r2SCAN predicts that Sr₄Au₉Al₁₃ (P6̄m2) has a density of electronic states at ε_F of 0.34 per eV per atom.
PBEsol gives ScHfGaGe₃ (Amm2) a volume of 17.4 Å³/atom.